DFT results

1. SnSSe [Cm]: PBE+D3(BJ) cell volume V 432.5 Å³, number of atoms in the cell 18
2. AlTi₂C MAX phase [P6₃/mmc]: rev-vdW-DF2 volume of the unit cell 110.5 Å³, number of atoms in the cell 8
3. MoCoRhCu [I-4m2]: HSE03 cell volume 100.6 Å³, number of formula units Z 2
4. CoPt2NiSi4 [Pm]: MACE-MPA-0 (machine-learned potential) unit cell volume (8 atoms) 108.5 Å³
5. AlB₅P₆ [Cm]: PET-OMAD-S (machine-learned potential) conventional cell volume (Z = 2) 308.2 Å³, volume per atom 12.84 Å³
6. MoVP₂ [P3m1]: r2SCAN cell volume (Z = 2) 111.0 Å³
7. TiTaW2 [F-43m]: r2SCAN+SOC unit-cell volume 261.9 Å³, number of formula units Z 4, volume per atom 16.37 Å³
8. beta-HGaO₂: LDA unit cell volume (8 atoms) 61.16 Å³, volume per atom 7.645 Å³
9. MoWI₄ [Cmc2₁]: r2SCAN unit cell volume (72 atoms) 2741 Å³
10. Si2Te [Cmcm]: optB86b-vdW volume of the conventional unit cell 309.4 Å³, number of formula units Z 4, volume per atom 25.78 Å³
11. YZrSe3 [P21/m]: PET-MAD-S 1.6 (machine-learned potential) unit cell volume (Z = 2) 243.3 Å³
12. Pd (palladium): r2SCAN unit cell volume 59.71 Å³, number of atoms in the cell 4